Computed values

## C6H4Te4 (P21/c)
DFT-LDA results
electron effective mass: 1.10 m_e

## CdIn2SiO6 (R-3)
DFT (PBEsol) results
electron effective mass: 0.20 m_e

## NaBaTiNbO6 (F-43m)
DFT (r2SCAN) results
electron effective mass: 0.58 m_e

## CsTlCoCl6 (C2)
r2SCAN+U+rVV10 results
electron effective mass: 2.40 m_e

## BaTiF6 (R-3)
DFT (r2SCAN) results
electron effective mass: 33.00 m_e

## RbSb2F7 (P21/c)
r2SCAN+rVV10 results
electron effective mass: 1.70 m_e

## Li3Cu2F7 (Cmc21)
DFT (r2SCAN) results
electron effective mass: 19.00 m_e

## C2H8Cl5Hg2N (P21/c)
r2SCAN+rVV10 results
electron effective mass: 0.77 m_e

## Ta2CoIrSn2 (Pm)
DFT (r2SCAN) results
electron effective mass: 2.00 m_e

## NbOsSb (F-43m)
DFT (r2SCAN) results
electron effective mass: 0.32 m_e

## NaBiO2 (C2/c)
DFT (r2SCAN) results
electron effective mass: 0.41 m_e

## C2H10As2N2O4 (C2/c)
r2SCAN+rVV10 results
electron effective mass: 1.60 m_e

## KAgF3 (Pnma)
DFT (r2SCAN) results
electron effective mass: 1.00 m_e

## Ba3Sc2WO9 (P-3m1)
DFT (r2SCAN) results
electron effective mass: 1.10 m_e

## CsRbPtF6 (P-31c)
DFT (r2SCAN) results
electron effective mass: 17.00 m_e

## ZnO (R3m)
DFT (r2SCAN) results
electron effective mass: 0.20 m_e
measured: ZnO (hexagonal (C6v), P63mc): electron mass = 0.28 m_e (single crystal)

## ordered Hg0.5Zn0.5Se0.75S0.25 (C2)
DFT (r2SCAN) results
electron effective mass: 0.06 m_e

## ordered AlP0.125As0.625Sb0.25 (R3m), biaxially strained by -0.5% in the (11-20) plane
DFT (r2SCAN) results
remark: doubtful
electron effective mass: 0.35 m_e

## SrTa2O6 (P4/mmm)
TPSS results
remark: doubtful
electron effective mass: 0.41 m_e

## Rb2OsO4 (I-42m)
DFT (PBEsol) results
electron effective mass: 2.94 m_e

## CsRbGd2Te4 (P-6m2)
r2SCAN+rVV10 results
electron effective mass: 0.60 m_e

## Mg3CdO4 (P-6m2)
DFT (r2SCAN) results
electron effective mass: 0.32 m_e

## BaIn2Te2S2 (Cccm)
r2SCAN+rVV10 results
electron effective mass: 0.47 m_e

## Tl2Ge2O7 (P21/c)
r2SCAN, without spin-orbit coupling, over all directions results
electron effective mass: 0.21 m_e